DFT results

With DFT (PBEsol), we obtain for InGa2PAs2 (I-4m2) a lowest zone-center optical phonon frequency (negative if imaginary) of 55.50 cm^-1, an isotropically averaged linear thermal expansion coefficient (TEC) at 300 K of 5.592 ppm/K, a Grüneisen parameter at 300 K of 0.703, a heat capacity Cp at 300 K of 138.84 J/(mol K) and a third-law entropy at 298.15 K of 198.24 J/(mol K). With r²SCAN, harmonic, at constant volume, we obtain for Rh8Cu3AlSn4 (Pm-3m) (element: Sn) a molar heat capacity at constant volume at 298 K (harmonic, r²SCAN) of 378 J/(mol K). Calculations on fcc strontium (Sr) with DFT (PBEsol) (remark: doubtful: the result may have an error that comes from the set-up or the analysis) yield a heat capacity Cp at 300 K of 25.21 J/(mol K) and a third-law entropy at 298.15 K of 52.89 J/(mol K). Experiment gives Sr (Fm-3m) a heat capacity of 26.4 J/(mol K) (298 K) and a standard entropy of 52 J/(mol K) (298 K). With PET-OMAD, harmonic (on a structure that the potential relaxed and DFT didn't), we obtain for CsInSnTe4 (P2) (element: In) an edge ratio ν_high/ν_low of the lowest-lying vibrational band gap predicted by an ML potential (1 for a gapless spectrum) of 1.33, a MLIP zero-point energy E_ZPE of 17.1 meV atom⁻¹, a harmonic lattice entropy at 298 K from ML force field phonons of 357.7 J/(mol K), a MLIP harmonic CV(298 K) of 170.8 J/(mol K), a centroid of the In partial VDOS from a machine-learned force field (MLFF) of 114 cm^-1 and a √⟨u²⟩ per Cartesian direction for In at T = 298 K (machine-learned force field) of 0.163 Å. Calculations on Li3TbBi2 (P-3m1) with PBEsol, quasi-harmonic to first order, at constant pressure, with the electrons' part, if any yield a Cp at 300 K (PBEsol) of 141.6 J/(mol K). Calculations on In2AlP3 (I-4m2) with DFT (PBEsol) yield a lowest zone-center optical phonon frequency (negative if imaginary) of 62.76 cm^-1, an isotropically averaged linear thermal expansion coefficient (TEC) at 300 K of 3.941 ppm/K, a Grüneisen parameter at 300 K of 0.557, a heat capacity Cp at 300 K of 132.30 J/(mol K) and a third-law entropy at 298.15 K of 171.48 J/(mol K). With PBEsol, harmonic, we obtain for Hg3Te2I2 (C2) a ratio of upper to lower edge frequency of the lowest phonon band gap (PBEsol, 1 if no gap) of 1.1, a zero-point vibrational energy calculated with PBEsol of 13.6 meV atom⁻¹ and a vibrational entropy at 298 K (PBEsol) of 407.4 J/(mol K). Calculations on CsI2Br (Pnma) with a learned potential, harmonic, on a structure that the potential relaxed and DFT didn't yield an edge ratio ν_high/ν_low of the lowest-lying vibrational band gap predicted by an ML potential (1 for a gapless spectrum) of 1.21, a MLIP zero-point energy E_ZPE of 13.3 meV atom⁻¹ and a harmonic lattice entropy at 298 K from ML force field phonons of 222.0 J/(mol K). Calculations on CuAu-ordered Ga2PAs with PET-OMAD-S (machine-learned potential) yield a lowest zone-center optical phonon frequency (negative if imaginary) of 83.08 cm^-1, an isotropically averaged linear thermal expansion coefficient (TEC) at 300 K of 4.635 ppm/K, a linear thermal expansivity normal to the c-axis at 300 K of 8.408 ppm/K, a linear thermal expansion coefficient parallel to the c axis at 300 K of -2.911 ppm/K, a Grüneisen parameter at 300 K of 0.562 and a heat capacity Cp at 300 K of 90.92 J/(mol K). Measurements on GaP0.5As0.5 (alloy, F-43m) find a linear thermal expansion coefficient of 5.91 10⁻⁶/K (lattice constant measurements). With DFT (PBE), we obtain for rocksalt strontia (SrO) (Fm-3m) an isotropically averaged linear thermal expansion coefficient (TEC) at 300 K of 14.30 ppm/K, a Grüneisen parameter at 300 K of 1.700, a heat capacity Cp at 300 K of 46.24 J/(mol K) and a third-law entropy at 298.15 K of 56.74 J/(mol K). When it is measured, the linear thermal expansion coefficient is 14.2 10⁻⁶/K (rock salt), the Grüneisen parameter is 1.74, the heat capacity is 45.41 J/(mol K) (298.15 K) and the standard entropy is 54.9 J/(mol K) (298 K). Calculations on antifluorite dipotassium oxide (K2O) (Fm-3m) with DFT (PBEsol) yield a lowest zone-center optical phonon frequency (negative if imaginary) of 155.7 cm^-1, a heat capacity Cp at 300 K of 74.22 J/(mol K) and a third-law entropy at 298.15 K of 103.26 J/(mol K). In experiments on it, the heat capacity is 74.42 J/(mol K) (298 K) and the standard entropy is 94.14 J/(mol K) (298 K). With a learned potential, harmonic, at constant volume, on a structure that the potential relaxed and DFT didn't, we obtain for NbFeP (Pnma) a MLIP harmonic CV(298 K) of 63.9 J/(mol K). Calculations on HoMgO3 (Pnma) (element: O) with r²SCAN, harmonic, at constant volume yield a molar heat capacity at constant volume at 298 K (harmonic, r²SCAN) of 101.0 J/(mol K). Calculations on TaSiC2 (P3m1) with DFT (PBEsol) yield a lowest zone-center optical phonon frequency (negative if imaginary) of 139.2 cm^-1, an isotropically averaged linear thermal expansion coefficient (TEC) at 300 K of 2.244 ppm/K, a Grüneisen parameter at 300 K of 0.595, a heat capacity Cp at 300 K of 69.24 J/(mol K) and a third-law entropy at 298.15 K of 68.16 J/(mol K). Calculations on WC-type hafnium monosulfide (HfS) (P-6m2) with DFT (PBEsol) yield a lowest zone-center optical phonon frequency (negative if imaginary) of 314.7 cm^-1, an isotropically averaged linear thermal expansion coefficient (TEC) at 300 K of 6.610 ppm/K, a Grüneisen parameter at 300 K of 1.489, a heat capacity Cp at 300 K of 44.84 J/(mol K) and a third-law entropy at 298.15 K of 52.40 J/(mol K). With DFT (PBEsol), we obtain for YZn (R-3m) an isotropically averaged linear thermal expansion coefficient (TEC) at 300 K of 12.40 ppm/K, a Grüneisen parameter at 300 K of 1.298, a heat capacity Cp at 300 K of 50.66 J/(mol K) and a third-law entropy at 298.15 K of 84.28 J/(mol K).